DFT results

Calculations on the (211) facet of Pd₂BaP₄ [I4/mmm] with r2SCAN meta-GGA yield a r2SCAN molecular adsorption energy of H₂S of -0.48 eV.